Calculated properties

Within DFT-PBE, FeB-type manganese monoboride is found to have a magnetic moment per formula unit of 1.81 μB. Within DFT-r2SCAN, LaRh$_{2}$Si$_{2}$ (space group I4/mmm) is found to have a magnetic moment per formula unit of 0.00 μB.